Calculated properties

[PET-OMAD-S (machine-learned potential)] ordered Cd0.75Zn0.25S (P-4m2, #115): lowest ω_opt(Γ) (< 0 if imaginary) = 45.88 cm-1, average linear CTE at 300 K = 4.993 ppm/K, overall Grueneisen parameter (T = 300 K) = 0.581, Cp at 300 K = 46.18 J/(mol K), entropy S at T = 298.15 K = 69.42 J/(mol K)